Calculations on tetragonal CaNi₂SiP in I4mm, No. 107 with DFT (r2SCAN) yield a unit cell volume (Z = 2) of 145.5 Å³.